formula & space group & method & result \\
\hline
Pb$_{2}$OF$_{2}$ & No. 137 & DFT (PBE) & unit cell volume (20 atoms) 413.8 Å³; volume per atom 20.69 Å³ \\
NiTa$_{2}$Cl$_{12}$ & No. 2 & rVV10 & unit cell volume (Z = 1) 355.6 Å³; volume per atom 23.71 Å³ \\
Sc$_{5}$Sn$_{3}$ & No. 193 & DFT-LDA & unit-cell volume (Z = 2) 350.9 Å³; volume per atom 21.93 Å³ \\
Cu$_{3}$AsTe$_{4}$ & No. 31 & PET-MAD-S 1.6 (machine-learned potential) & unit cell volume (Z = 2) 426.4 Å³; volume per atom 26.65 Å³ \\
Si$_{2}$Se$_{3}$F$_{2}$ & No. 31 & r2SCAN+rVV10 & volume of the unit cell 350.3 Å³; number of atoms in the cell 14 \\
PbSb2O6-type CaSb2O6 & P-31m & RPBE & unit cell volume 133.5 Å³; number of formula units Z 1 \\
Y$_{3}$TiRu$_{4}$ & No. 123 & PET-OMat-S (machine-learned potential) & volume of the conventional unit cell 146.8 Å³; number of formula units Z 1; volume per atom 18.35 Å³ \\
HgGa$_{2}$S$_{2}$Se$_{2}$ & No. 5 & DFT (PBEsol) & unit cell volume (Z = 2) 332.2 Å³; volume per atom 23.73 Å³ \\
Bi$_{4}$SeS$_{3}$Te$_{2}$ & No. 6 & SevenNet-l3i5+D3(BJ) (machine-learned potential) & unit cell volume 287.0 Å³; number of formula units Z 1 \\
AlBNAs & No. 156 & DFT-LDA & unit-cell volume (4 atoms) 53.96 Å³ \\
CoReAs2 & P63/mmc & r2SCAN meta-GGA & unit cell volume (Z = 2) 117.6 Å³ \\
Nb$_{2}$InSn & No. 6 & r2SCAN meta-GGA & unit cell volume 419.4 Å³; number of atoms in the cell 20 \\
BiMnSiO5 & C2/c & r2SCAN meta-GGA & cell volume 382.1 Å³; number of formula units Z 4; volume per atom 11.94 Å³ \\
W3MoSe2Te6 & P3m1 & r2SCAN+rVV10 & volume of the conventional unit cell 291.9 Å³; number of formula units Z 1 \\
Hg3 S1 Se1 Te1 & No. 44 & DFT (PBEsol) & cell volume 282.7 Å³; number of formula units Z 2; volume per atom 23.56 Å³ \\
Pb$_{3}$BiO$_{6}$ & No. 148 & BLYP & unit cell volume (hexagonal axes) 531.7 Å³; number of formula units Z 3 \\
LuSeCl & No. 216 & HSE06 hybrid DFT & unit cell volume (12 atoms) 296.5 Å³ \\
In$_{5}$Sb$_{3}$As$_{2}$ & No. 5 & DFT (PBEsol) & cell volume V 638.2 Å³; number of formula units Z 2 \\
Nd$_{2}$Rh$_{2}$Pd$_{4}$B & No. 123 & r2SCAN meta-GGA & conventional cell volume 148.8 Å³; number of formula units Z 1 \\
Al$_{2}$Se$_{3}$ & No. 9 & HSE06 hybrid DFT & unit cell volume (Z = 4) 507.8 Å³ \\
PtRhSi & No. 216 & DFT (PBEsol) & unit-cell volume (Z = 4) 175.7 Å³ \\
AuInGeSe4 & I-4 & GAM & volume of the unit cell 407.8 Å³; number of atoms in the cell 14; volume per atom 29.13 Å³ \\
LaMgI$_{5}$ & No. 63 & r2SCAN+rVV10 & unit cell volume 1063 Å³; number of formula units Z 4 \\
Cr$_{2}$VTe$_{4}$ & No. 8 & r2SCAN meta-GGA & volume of the unit cell (14 atoms) 348.7 Å³ \\